At the PBEsol+SOC level, NaLi2MoF6 in R-3 shows a maximum site-projected spin moment of 2.536 μB and a maximum absolute m_orb over all atomic sites of 0.069 μB.
According to PBEsol0, Ni₂V₂O₇ in C2/c, no. 15 (remark: not the ground state) has a maximum site-projected spin moment of 1.710 μB.
At the WC level, ScCoC in P4₂/mmc, no. 131 ((001)-layered antiferromagnetic order) (remark: doubtful) shows a maximum site-projected spin moment of 0.000 μB.
At the HSE level, FeRhO4 in I41md shows a maximum site-projected spin moment of 1.811 μB.